Simulation summary

Within WC, Ti3TaAl2C2 (P3m1) (+1.5% biaxial strain in the (10-10) plane) is found to have a near-Fermi-level density of states (DOS, window half-width ≈ 0.2 eV) of 0.372 states/eV per atom. Within r2SCAN+rVV10, a (110)-oriented surface of TaMoNiAl (F-43m) (8.7 Å film) is found to have a near-Fermi-level density of states (DOS, window half-width ≈ 0.2 eV) of 0.676 states/eV per atom. NbSn (Pm-3m) was studied in optPBE-vdW, where its near-Fermi-level density of states (DOS, window half-width ≈ 0.2 eV) equals 0.923 states/eV per atom, its mean carrier speed at the Fermi energy equals 4.478 10⁵ m/s and its total energy with respect to the I4/mmm structure equals 178.6 meV per atom. Within LDA, Pd2HfGe2 (I4/mmm) is found to have a near-Fermi-level density of states (DOS, window half-width ≈ 0.2 eV) of 0.510 states/eV per atom. Within PBEsol, a (001)-oriented surface of SrPtIn (P213) (14.0 Å film) is found to have a near-Fermi-level density of states (DOS, window half-width ≈ 0.2 eV) of 0.497 states/eV per atom. Within OFR2, NbWRhAl (P4mm) is found to have a near-Fermi-level density of states (DOS, window half-width ≈ 0.2 eV) of 0.768 states/eV per atom and a mean carrier speed at the Fermi energy of 3.107 10⁵ m/s. Within HSEsol, CrB3 (R-3m) (on the lattice of MoB3) (remark: doubtful: the average over energy may be far from the value at the Fermi level itself, and can even change the other way) is found to have a near-Fermi-level density of states (DOS, window half-width ≈ 0.2 eV) of 0.177 states/eV per atom. WHfSi2 (P21/m) was studied in optPBE-vdW, where its near-Fermi-level density of states (DOS, window half-width ≈ 0.2 eV) equals 0.327 states/eV per atom. Within LDA, a (111) film of vanadium (about 8 Å thick) is found to have a near-Fermi-level density of states (DOS, window half-width ≈ 0.2 eV) of 1.486 states/eV per atom. PtMn8 (I4/mmm) was studied in r2SCAN, where its near-Fermi-level density of states (DOS, window half-width ≈ 0.2 eV) equals 1.187 states/eV per atom. Within r2SCAN+D3(BJ), Hf3Te2 (I4/mmm) (+4.5% uniaxial strain along [100]) is found to have a near-Fermi-level density of states (DOS, window half-width ≈ 0.2 eV) of 0.428 states/eV per atom, an E_strain of 15.47 meV per atom and a uniaxial normal stress (compression negative) of 4.811 GPa. Within optPBE-vdW, TiTa2Mo3 (P4/mmm) is found to have a near-Fermi-level density of states (DOS, window half-width ≈ 0.2 eV) of 1.152 states/eV per atom. ZrNb2Mn (P4/mmm) (+1.5% uniaxial strain along [110]) was studied in AM05, where its near-Fermi-level density of states (DOS, window half-width ≈ 0.2 eV) equals 0.980 states/eV per atom and its mean carrier speed at the Fermi energy equals 3.419 10⁵ m/s. Within optB88-vdW, scandium monogermanide (Cmcm) is found to have a near-Fermi-level density of states (DOS, window half-width ≈ 0.2 eV) of 0.526 states/eV per atom and a mean carrier speed at the Fermi energy of 4.280 10⁵ m/s. CuAl6 (I4/mmm) (-2.25% biaxial strain in the (001) plane) was studied in WC, where its near-Fermi-level density of states (DOS, window half-width ≈ 0.2 eV) equals 0.359 states/eV per atom. zirconium disilicide (Cmcm) was studied in OFR2, where its near-Fermi-level density of states (DOS, window half-width ≈ 0.2 eV) equals 0.244 states/eV per atom.